non-crystalline Zr2Al2O7, C in an interstitial position; DFT-HSE06 (remark: this method failed its lab check; a learned potential made the glass); site-to-site spread (1σ) of the (-2/-3) transition level above the valence band maximum 0.69 eV; site-to-site spread (1σ) of the (-3/-4) transition level above the valence band maximum 0.85 eV; site-to-site spread (1σ) of the (+4/+2) transition level above the valence band maximum 0.28 eV; site-to-site spread (1σ) of the (+2/0) transition level above the valence band maximum 0.27 eV; site-to-site spread (1σ) of the (0/-2) transition level above the valence band maximum 0.24 eV; site-to-site spread (1σ) of the (-2/-4) transition level above the valence band maximum 0.61 eV